{"compound": "GaAu2TlS4", "space_group": "I-4, No. 82", "method": "HSE06 with spin-orbit coupling", "HSE06+SOC band gap [eV]": 0.07, "E_inv (HSE06, negative for inverted bands) [eV]": 0.07, "topological bandgap E_g,topo (HSE06) [eV]": 0.00}
{"compound": "h-BN-type ZnO", "space_group": "P63/mmc", "method": "HSE06", "calculated direct gap E_g^dir [eV]": 2.80, "calculated band gap with SOC [eV]": 2.72, "measured": "ZnO (wurtzite, P63mc): band gap 3.37 eV, band gap 3.37 eV (bulk)"}
{"compound": "orthorhombic Fe3C(010)/trigonal BaMg2P2(0001), lattice match 2", "method": "r2SCAN+rVV10", "remark": "this method failed a lab check: work of separation", "work of separation W_sep [J m-2]": 2.02}
{"compound": "Bi2AgSbS6", "space_group": "R3, No. 146", "method": "r2SCAN+rVV10", "bulk modulus K [GPa]": 46}
{"compound": "AlZnMg14", "space_group": "Amm2, No. 38", "method": "r2SCAN", "bulk modulus K [GPa]": 42}
{"compound": "Mn4Co2CaO12", "space_group": "P1, No. 1", "method": "r2SCAN+U+rVV10", "bulk modulus K [GPa]": 93}
{"compound": "NbCoO4", "space_group": "C2/m, No. 12", "method": "HSE06", "calculated direct gap E_g^dir [eV]": 3.37, "calculated band gap with SOC [eV]": 3.37}
{"compound": "RbCdCl3 (rubidium cadmium trichloride)", "space_group": "Pnma, No. 62", "system": "Cl self-interstitial", "method": "r2SCAN+rVV10 with HSE06 band edges", "donor level (+1/0) above E_v [eV]": 1.85, "donor ionization energy (+1/0) [eV]": 3.26, "acceptor ionization energy (0/-1) [eV]": 2.17, "acceptor level (0/-1) below E_c [eV]": 2.95}
{"compound": "trigonal Er2O2Se(0001)/hexagonal WSe2(0001)", "method": "r2SCAN+rVV10", "work of separation W_sep [J m-2]": 0.376, "minimum atom–atom distance between film and substrate [angstrom]": 3.19, "interfacial dipole shift [eV]": 0.123}
{"compound": "ZnLa2O4", "space_group": "Pnma, No. 62", "method": "r2SCAN", "volume V at T = 300 K [Å³ per atom]": 17.38, "density at 300 K [g/cm³]": 5.56, "B_static [GPa]": 92}
{"compound": "Hg2Co2O2(SO4)2·H2O", "space_group": "Pbcm, No. 57", "method": "r2SCAN+U", "distance to the convex hull [meV atom⁻¹]": 0.0, "ρ [g/cm³]": 5.63, "formation energy with SOC [eV per atom]": -1.293}
{"compound": "LiNbO3-type zinc tin trioxide", "method": "r2SCAN", "band center of the strongest IR absorption [cm^-1]": 415, "intensity of the strongest infrared line [km/mol]": 1346, "sum of IR intensities [km/mol]": 3430, "frequency of the highest polar LO mode [cm^-1]": 705}
{"compound": "Y3SbO3", "space_group": "C2/m", "system": "holes", "method": "HSE06 + spin-orbit coupling", "thermoelectric power (TEP) at 300 K with doping of 1e+18 per cubic centimetre [uV/K]": 522, "thermoelectric power (TEP) at 300 K with doping of 1e+19 per cubic centimetre [uV/K]": 326, "thermoelectric power (TEP) at 300 K with doping of 1e+20 per cubic centimetre [uV/K]": 144, "thermoelectric power (TEP) at 300 K with doping of 1e+21 per cubic centimetre [uV/K]": 31}
{"compound": "Ba7CaCd2", "space_group": "P1", "method": "MACE-MPA-0 (machine-learned potential)", "enthalpy of formation [eV per atom]": -0.11}
{"compound": "Sr2Ca6Ru", "space_group": "Fm-3m", "method": "r2SCAN", "shear modulus G [GPa]": 7.4, "elastic modulus [GPa]": 19.2, "transverse contraction ratio": 0.30, "ρ [g/cm³]": 2.29, "bulk modulus −V(∂P/∂V) [GPa]": 16.0, "A_U": 1.2}
{"compound": "TiBa2Se3S", "space_group": "Immm, No. 71", "method": "HSE06 + spin-orbit coupling", "intrinsic conductivity per unit relaxation time (σ/τ) at T = 300 K [×10¹⁸ per Ω m s]": 0.0026, "intrinsic conductivity per unit relaxation time (σ/τ) at T = 600 K [×10¹⁸ per Ω m s]": 0.26, "intrinsic conductivity per unit relaxation time (σ/τ) at T = 900 K [×10¹⁸ per Ω m s]": 1.5}
{"compound": "Ru2FeCr", "space_group": "P4/mmm, No. 123", "method": "r2SCAN", "J_s [T]": 0.16, "DOS spin polarization at E_F [%]": -9}
{"compound": "CrRb2Br2Cl2", "space_group": "Cmce, No. 64", "method": "r2SCAN+U+rVV10 shifted to the HSE06 gap", "n (E ∥ a, λ = 589 nm)": 1.75, "refractive index along the b axis at 589 nm": 1.99, "refractive index n_c at 589 nm": 1.99}
{"compound": "chalcopyrite SnMgP2", "method": "GW (G0W0@r2SCAN)", "calculated direct gap E_g^dir [eV]": 2.29, "quasiparticle weight at the valence band maximum": 0.75, "quasiparticle renormalization factor Z at the CBM": 0.78, "calculated band gap with SOC [eV]": 2.28, "calculated smallest same-k valence-to-conduction gap with SOC [eV]": 2.28}
{"compound": "Sc3YTe6", "space_group": "P21/m, No. 11", "method": "r2SCAN+rVV10", "distance to the convex hull [meV atom⁻¹]": 42, "atomization energy per atom [eV per atom]": 4.66, "ρ [g/cm³]": 5.67, "formation energy with SOC [eV per atom]": -1.452}
{"compound": "AcRuPN", "space_group": "P4/nmm", "method": "r2SCAN", "V_zz(Ac) [×10²¹ V/m²]": -21.2, "quadrupole asymmetry parameter for actinium": 0.00, "V_zz(Ru) [×10²¹ V/m²]": 1.56, "quadrupole asymmetry parameter for ruthenium": 0.00, "Ru quadrupolar coupling constant C_Q (absolute value) [MHz]": 17.3, "highest Ru NQR frequency [MHz]": 5.19}
{"compound": "Al4NiZnO8", "space_group": "R3m, No. 160", "method": "r2SCAN+U", "effective mass of electrons [m_e]": 17.00}
{"compound": "Ga4Pd2Sc", "space_group": "R-3m, No. 166", "method": "PBEsol", "volume [Å³ per atom]": 16.4}
{"compound": "Bi4Cu3La3", "space_group": "I-43d, No. 220", "system": "self-trapped electron", "method": "r2SCAN+rVV10", "remark": "no self-trapped carrier was found", "polaron binding energy [eV]": 0.00}